Computed values

Compound & Space group & Theory & Lowest q = 0 optical phonon frequency ν$_{opt}$ (minus sign if imaginary) [1/cm] \\
\hline
ordered HfS$_{0.5}$Se$_{1.5}$ & No. 10 & rVV10 & 36.67 \\